Computed values

formula	space group	method	result
trigonal RbCsPtF6	P312	r²SCAN	conventional cell volume 198.3 Å³; number of formula units Z 1
triclinic Sc13Ni2	P-1	r²SCAN	conventional cell volume (15 atoms) 337.5 Å³; volume per atom 22.50 Å³
monoclinic Ba3SrCaO5	Cm	r²SCAN	conventional cell volume (20 atoms) 379.3 Å³
orthorhombic Na3LiZn2S4	Imm2	SevenNet-0 (machine-learned potential)	conventional cell volume 402.3 Å³; number of atoms in the cell 20
tetragonal BaNiCuP4	I-4m2	r²SCAN	conventional cell volume 253.8 Å³; number of atoms in the cell 14; volume per atom 18.13 Å³
orthorhombic C3H6P2O3	Pmn2_1	r²SCAN+rVV10	conventional cell volume (28 atoms) 295.4 Å³; volume per atom 10.55 Å³
hexagonal boron nitride	P-6m2	PET-OMAD-S (machine-learned potential)	conventional cell volume (Z = 1) 11.55 Å³
tetragonal LiLa2AgO4	P4/mmm	r²SCANh	conventional cell volume (Z = 1) 119.4 Å³